First-principles data

At the DFT (r2SCAN) level, MgHf5Rh6 (Immm, orthorhombic) shows a mean Bader atomic volume of magnesium of 5.5 Å^3, a mean Bader atomic volume of hafnium of 13.1 Å^3 and a mean Bader atomic volume of rhodium of 22.0 Å^3.
According to DFT (r2SCAN), CrB-type CaSi (Cmcm) has a mean Bader atomic volume of calcium of 15.0 Å^3 and a mean Bader atomic volume of silicon of 32.4 Å^3.
According to r²SCAN+rVV10, KNaSc2Cl8 (P2/m, monoclinic) has a mean Bader atomic volume of potassium of 19.6 Å^3, a mean Bader atomic volume of sodium of 9.7 Å^3, a mean Bader atomic volume of scandium of 9.8 Å^3 and a mean Bader atomic volume of chlorine of 32.9 Å^3.
At the DFT (r2SCAN) level, ScNiP (Pnma, orthorhombic) shows a mean Bader atomic volume of scandium of 10.1 Å^3, a mean Bader atomic volume of nickel of 12.6 Å^3 and a mean Bader atomic volume of phosphorus of 18.8 Å^3.
At the DFT (r2SCAN) level, PdCu6Sn (P-6m2, hexagonal) shows a mean Bader atomic volume of palladium of 16.4 Å^3, a mean Bader atomic volume of copper of 11.9 Å^3 and a mean Bader atomic volume of tin of 17.0 Å^3.
At the DFT (r2SCAN) level, HfRhCu2 (I4/mmm, tetragonal) shows a mean Bader atomic volume of hafnium of 12.4 Å^3, a mean Bader atomic volume of rhodium of 18.0 Å^3 and a mean Bader atomic volume of copper of 13.2 Å^3.
According to r²SCAN+U, lithium manganese hydroxysulfate (P21/c, monoclinic) has a mean Bader atomic volume of lithium of 3.2 Å^3, a mean Bader atomic volume of manganese of 10.4 Å^3, a mean Bader atomic volume of hydrogen of 1.9 Å^3, a mean Bader atomic volume of sulfur of 3.4 Å^3 and a mean Bader atomic volume of oxygen of 15.3 Å^3.
At the DFT (r2SCAN) level, TlLa3O6 (Cmc21, orthorhombic) shows a mean Bader atomic volume of thallium of 19.8 Å^3, a mean Bader atomic volume of lanthanum of 18.8 Å^3 and a mean Bader atomic volume of oxygen of 15.1 Å^3.
According to DFT (r2SCAN), AuGaSi (C2/m, monoclinic) has a mean Bader atomic volume of gold of 24.1 Å^3, a mean Bader atomic volume of gallium of 14.8 Å^3 and a mean Bader atomic volume of silicon of 15.6 Å^3.
According to DFT (r2SCAN), SnSb4O12 (I4/mmm, tetragonal) has a mean Bader atomic volume of tin of 10.0 Å^3, a mean Bader atomic volume of antimony of 9.0 Å^3 and a mean Bader atomic volume of oxygen of 14.0 Å^3.
At the r²SCAN+rVV10 level, C17H14ClFN2O (P-1) shows a mean Bader atomic volume of carbon of 9.8 Å^3, a mean Bader atomic volume of hydrogen of 6.3 Å^3, a mean Bader atomic volume of oxygen of 18.2 Å^3, a mean Bader atomic volume of nitrogen of 12.5 Å^3, a mean Bader atomic volume of chlorine of 30.0 Å^3 and a mean Bader atomic volume of fluorine of 15.4 Å^3.
At the DFT (r2SCAN) level, HfTiPdAg (P4mm) shows a mean Bader atomic volume of hafnium of 17.1 Å^3, a mean Bader atomic volume of titanium of 13.5 Å^3, a mean Bader atomic volume of palladium of 19.8 Å^3 and a mean Bader atomic volume of silver of 19.5 Å^3.
At the DFT (r2SCAN) level, Hf6CrAl2 (P-62m, hexagonal) shows a mean Bader atomic volume of hafnium of 18.7 Å^3, a mean Bader atomic volume of chromium of 21.0 Å^3 and a mean Bader atomic volume of aluminum of 23.4 Å^3.
According to r²SCAN+U, Cu3RhF9 (Cc, monoclinic) has a mean Bader atomic volume of copper of 10.5 Å^3, a mean Bader atomic volume of rhodium of 12.0 Å^3 and a mean Bader atomic volume of fluorine of 13.3 Å^3.
According to r²SCAN+U, ZnScCrO4 (Imma, orthorhombic) has a mean Bader atomic volume of zinc of 11.0 Å^3, a mean Bader atomic volume of scandium of 8.0 Å^3, a mean Bader atomic volume of chromium of 7.8 Å^3 and a mean Bader atomic volume of oxygen of 12.7 Å^3.
At the DFT (r2SCAN) level, Na3Ag3HgF8 (R-3m, rhombohedral) shows a mean Bader atomic volume of sodium of 7.9 Å^3, a mean Bader atomic volume of silver of 19.1 Å^3, a mean Bader atomic volume of mercury of 17.0 Å^3 and a mean Bader atomic volume of fluorine of 14.9 Å^3.
At the r²SCAN+rVV10 level, C8H16CuF6N4O4V (P2/c) shows a mean Bader atomic volume of nitrogen of 11.6 Å^3, a mean Bader atomic volume of hydrogen of 3.5 Å^3, a mean Bader atomic volume of copper of 9.6 Å^3, a mean Bader atomic volume of vanadium of 6.4 Å^3, a mean Bader atomic volume of carbon of 9.3 Å^3 and a mean Bader atomic volume of oxygen of 21.2 Å^3.
According to r²SCAN+rVV10, CsBiSnTe3 (P21/m, monoclinic) has a mean Bader atomic volume of cesium of 39.9 Å^3, a mean Bader atomic volume of bismuth of 26.0 Å^3, a mean Bader atomic volume of tin of 27.6 Å^3 and a mean Bader atomic volume of tellurium of 47.4 Å^3.
At the r²SCAN+rVV10 level, K12PaO7 (R-3, rhombohedral) shows a mean Bader atomic volume of potassium of 35.5 Å^3, a mean Bader atomic volume of protactinium of 16.2 Å^3 and a mean Bader atomic volume of oxygen of 21.0 Å^3.
According to DFT (r2SCAN), YMo2Fe10 (Immm, orthorhombic) has a mean Bader atomic volume of yttrium of 14.2 Å^3, a mean Bader atomic volume of molybdenum of 15.7 Å^3 and a mean Bader atomic volume of iron of 13.2 Å^3.
At the r²SCAN+rVV10 level, C8H17NSSi (P-1, triclinic) shows a mean Bader atomic volume of nitrogen of 10.9 Å^3, a mean Bader atomic volume of hydrogen of 7.0 Å^3, a mean Bader atomic volume of silicon of 4.5 Å^3, a mean Bader atomic volume of carbon of 12.0 Å^3 and a mean Bader atomic volume of sulfur of 30.8 Å^3.
At the r²SCAN+rVV10 level, CsH2TeCl8 (P-1, triclinic) shows a mean Bader atomic volume of cesium of 36.5 Å^3, a mean Bader atomic volume of hydrogen of 3.8 Å^3, a mean Bader atomic volume of tellurium of 15.0 Å^3 and a mean Bader atomic volume of chlorine of 31.1 Å^3.
At the DFT (r2SCAN) level, LaRhAl4Ge2 (P4/mmm) shows a mean Bader atomic volume of lanthanum of 22.5 Å^3, a mean Bader atomic volume of rhodium of 37.5 Å^3, a mean Bader atomic volume of aluminum of 8.5 Å^3 and a mean Bader atomic volume of germanium of 27.8 Å^3.
At the r²SCAN+rVV10 level, C14H20BClFeOSn (P-1, triclinic) shows a mean Bader atomic volume of iron of 10.2 Å^3, a mean Bader atomic volume of tin of 16.3 Å^3, a mean Bader atomic volume of hydrogen of 6.8 Å^3, a mean Bader atomic volume of boron of 2.5 Å^3, a mean Bader atomic volume of carbon of 11.3 Å^3 and a mean Bader atomic volume of oxygen of 13.7 Å^3.
At the r²SCAN+rVV10 level, RbTcO2F4 (P-421m, tetragonal) shows a mean Bader atomic volume of rubidium of 26.6 Å^3, a mean Bader atomic volume of technetium of 8.4 Å^3, a mean Bader atomic volume of oxygen of 18.2 Å^3 and a mean Bader atomic volume of fluorine of 16.5 Å^3.
At the DFT (r2SCAN) level, CaYNiS3 (Cmcm, orthorhombic) shows a mean Bader atomic volume of calcium of 13.7 Å^3, a mean Bader atomic volume of yttrium of 13.9 Å^3, a mean Bader atomic volume of nickel of 13.0 Å^3 and a mean Bader atomic volume of sulfur of 27.2 Å^3.
According to DFT (r2SCAN), YNi3Ge2 (C2/m, monoclinic) has a mean Bader atomic volume of yttrium of 14.6 Å^3, a mean Bader atomic volume of nickel of 13.5 Å^3 and a mean Bader atomic volume of germanium of 16.8 Å^3.
According to DFT (r2SCAN), CaLaIn2 (P4/mmm) has a mean Bader atomic volume of calcium of 15.4 Å^3, a mean Bader atomic volume of lanthanum of 26.6 Å^3 and a mean Bader atomic volume of indium of 38.2 Å^3.
At the r²SCAN+rVV10 level, BeN6O14 (Fdd2, orthorhombic) shows a mean Bader atomic volume of beryllium of 1.4 Å^3, a mean Bader atomic volume of nitrogen of 6.9 Å^3 and a mean Bader atomic volume of oxygen of 14.0 Å^3.
According to r²SCAN+rVV10, Y8Te4SeS3 (R-3m, rhombohedral) has a mean Bader atomic volume of yttrium of 16.4 Å^3, a mean Bader atomic volume of tellurium of 39.2 Å^3, a mean Bader atomic volume of selenium of 30.8 Å^3 and a mean Bader atomic volume of sulfur of 27.9 Å^3.
According to DFT (r2SCAN), Ba6Pt2N (P21/c) has a mean Bader atomic volume of barium of 36.3 Å^3, a mean Bader atomic volume of platinum of 46.4 Å^3 and a mean Bader atomic volume of nitrogen of 19.3 Å^3.
According to r²SCAN+U, TlSn2VF8 (P-1, triclinic) has a mean Bader atomic volume of thallium of 30.2 Å^3, a mean Bader atomic volume of tin of 21.3 Å^3, a mean Bader atomic volume of vanadium of 8.0 Å^3 and a mean Bader atomic volume of fluorine of 14.5 Å^3.